DFT-r2SCAN predicts that tetragonal CuLaBN [P4/nmm] has an ε″ (interband, 3 eV) of 5.3 and an ε″ (interband, 5 eV) of 5.6.
DFT-r2SCAN gives tetragonal AlGa2Nb [I4/mmm] an ε″ (interband, 3 eV) of 28 and an ε″ (interband, 5 eV) of 19.
DFT-r2SCAN predicts that Sc4PtAg2In [R-3m] has an ε″ (interband, 3 eV) of 9.3 and an ε″ (interband, 5 eV) of 8.2.
DFT-r2SCAN predicts that orthorhombic Zr6Hf5Sc [Cmmm] has an ε″ (interband, 0.5 eV) of 46, an ε″ (interband, 0.75 eV) of 36, an ε″ (interband, 1 eV) of 36, an ε″ (interband, 1.25 eV) of 30, an ε″ (interband, 1.5 eV) of 24 and an ε″ (interband, 2 eV) of 15.
DFT-r2SCAN predicts that tetragonal ZrSc2YO [P4/mmm] has an ε″ (interband, 3 eV) of 11 and an ε″ (interband, 5 eV) of 6.4.
DFT-r2SCAN predicts that hexagonal CuLaSi [P63/mmc] has an ε″ (interband, 3 eV) of 12 and an ε″ (interband, 5 eV) of 9.3.
DFT-r2SCAN predicts that tetragonal RhLaAsN [P4/nmm] has an ε″ (interband, 0.5 eV) of 15, an ε″ (interband, 0.75 eV) of 13, an ε″ (interband, 1 eV) of 14, an ε″ (interband, 1.25 eV) of 10, an ε″ (interband, 1.5 eV) of 9.2 and an ε″ (interband, 2 eV) of 6.8.
DFT-r2SCAN predicts that tetragonal ZnCa2 [I4/mcm] has an ε″ (interband, 3 eV) of 1.5 and an ε″ (interband, 5 eV) of 3.5.